When In₂Ga₂P₃As [Cmm2, no. 35] is calculated with LDA, the unit cell volume is 365.0 Å³ and the number of formula units Z is 2.
When the rubidium sodium rhodium chloride Rb₂NaRhCl₆ [P3̄m1, no. 164] is calculated with r²SCAN, the unit cell volume (Z = 1) is 279.8 Å³ and the volume per atom is 27.98 Å³.
We ran PET-MAD-S 1.6 (machine-learned potential) on copper silver sulfide [P4/nmm, no. 129] and found that its unit cell volume is 96.36 Å³ and its number of atoms in the cell is 6.
When Ga₂AlAs₂Sb [Imm2, no. 44] is calculated with BEEF-vdW, the unit cell volume (12 atoms) is 313.4 Å³.
When NaLuP₂S₆ [C2, no. 5] is calculated with r2SCAN+rVV10, the unit cell volume is 460.2 Å³ and the number of atoms in the cell is 20.
When the Mn-Pt-Pd compound MnPt₃Pd [Imm2, no. 44] is calculated with PBEsol (remark: not the ground state), the unit cell volume (Z = 2) is 145.9 Å³.
We ran HSE12s on the copper tungsten silicide Cu₅WSi₄ [P4/mmm, no. 123] and found that its unit cell volume (Z = 1) is 132.6 Å³.
When CaClBr [P2₁/m, no. 11] is calculated with PBEsol, the unit cell volume (6 atoms) is 164.7 Å³ and the volume per atom is 27.46 Å³.
We ran r2SCAN+rVV10 on the cadmium zinc telluride CdZn₄Te₅ [P3m1, no. 156] and found that its unit cell volume is 587.0 Å³ and its number of formula units Z is 2.
We ran r²SCAN on the barium silver telluride Ba₄Ag₃Te [Pm, no. 6] and found that its unit cell volume (8 atoms) is 300.9 Å³.
We ran PBE on the ruthenium nickel germanide RuNiGe₂ [P2₁, no. 4] and found that its unit cell volume (Z = 2) is 110.6 Å³.
We ran PBEsol on the magnesium beryllium aluminum nitride MgBe₂Al₂N₄ [P3̄m1, no. 164] and found that its unit cell volume (9 atoms) is 79.74 Å³ and its volume per atom is 8.860 Å³.